Simulation summary

Compound & Symmetry & Method & CP (r²SCAN, T = 300 K) [J/(mol K)] \\
\hline
hexagonal ordered Hf₀.₂₅Ti₀.₇₅B₂ & P6/mmm, #191 & r2SCAN, quasi-harmonic to first order, at constant pressure, with the electrons' part, if any & 45.6 \\